First-principles data

Compound, Space group, Method, Result
Ag2ZnAlSe4, "I-4, no. 82", r2SCAN+rVV10, E_hull 71 meV per atom; cohesive energy (E_coh) 3.34 eV atom⁻¹; density of states at the Fermi energy 0.76 per eV per atom; band value of the electronic specific heat coefficient 14.40 mJ/(mol K²); mass density 5.38 g/cm^3
ScPd5B, "P4/mmm, no. 123", r²SCAN, E_hull 61 meV per atom; cohesive energy (E_coh) 4.94 eV atom⁻¹; density of states at the Fermi energy 0.39 per eV per atom; band value of the electronic specific heat coefficient 6.37 mJ/(mol K²); mass density 9.76 g/cm^3
HfNi6Ge4, "P-6m2, no. 187", r²SCAN, E_hull 33 meV per atom; cohesive energy (E_coh) 4.91 eV atom⁻¹; density of states at the Fermi energy 0.63 per eV per atom; band value of the electronic specific heat coefficient 16.4 mJ/(mol K²); mass density 9.56 g/cm^3; SOC-corrected formation energy -0.381 eV atom⁻¹
Sc4NiPdCu2, "R-3m, no. 166", r²SCAN, E_hull 4 meV per atom; cohesive energy (E_coh) 4.56 eV atom⁻¹; density of states at the Fermi energy 0.72 per eV per atom; band value of the electronic specific heat coefficient 13.60 mJ/(mol K²); mass density 5.82 g/cm^3
Y6Pd2N, P21/c, r²SCAN, E_hull 25 meV per atom; cohesive energy (E_coh) 5.02 eV atom⁻¹; density of states at the Fermi energy 0.94 per eV per atom; band value of the electronic specific heat coefficient 19.89 mJ/(mol K²); mass density 5.79 g/cm^3
Rb3Cu2Br2Cl5, "I4/mmm, no. 139", r2SCAN+U+rVV10, E_hull 32 meV per atom; density of states at the Fermi energy 0.15 per eV per atom; band value of the electronic specific heat coefficient 4.2 mJ/(mol K²); mass density 3.83 g/cm^3
CaAu8, "I4/mmm, no. 139", r²SCAN, E_hull 71 meV per atom; cohesive energy (E_coh) 3.50 eV atom⁻¹; density of states at the Fermi energy 0.33 per eV per atom; band value of the electronic specific heat coefficient 7.02 mJ/(mol K²); mass density 16.23 g/cm^3; SOC-corrected formation energy -0.227 eV atom⁻¹
MgFe2Al10, "Cmcm, no. 63", r²SCAN, E_hull 25 meV per atom; cohesive energy (E_coh) 3.73 eV atom⁻¹; density of states at the Fermi energy 0.26 per eV per atom; band value of the electronic specific heat coefficient 7.9 mJ/(mol K²); mass density 3.42 g/cm^3
SrHg2In2, I4/mmm, r²SCAN, E_hull 0.0 meV per atom; cohesive energy (E_coh) 1.93 eV atom⁻¹; density of states at the Fermi energy 0.38 per eV per atom; band value of the electronic specific heat coefficient 4.50 mJ/(mol K²); mass density 8.75 g/cm^3; SOC-corrected formation energy -0.473 eV atom⁻¹
ZrTi2NiPd3As4, "Pm, no. 6", r²SCAN, E_hull 27 meV per atom; cohesive energy (E_coh) 4.74 eV atom⁻¹; density of states at the Fermi energy 0.18 per eV per atom; band value of the electronic specific heat coefficient 4.7 mJ/(mol K²); mass density 7.85 g/cm^3
Sc2Ni6Al, "P-3m1, no. 164", r²SCAN, E_hull 81 meV per atom; cohesive energy (E_coh) 4.81 eV atom⁻¹; density of states at the Fermi energy 0.55 per eV per atom; band value of the electronic specific heat coefficient 11.70 mJ/(mol K²); mass density 6.56 g/cm^3
Sc2MnAl, "P4/mmm, no. 123", r²SCAN, E_hull 37 meV per atom; cohesive energy (E_coh) 4.01 eV atom⁻¹; density of states at the Fermi energy 0.71 per eV per atom; band value of the electronic specific heat coefficient 6.72 mJ/(mol K²); mass density 3.68 g/cm^3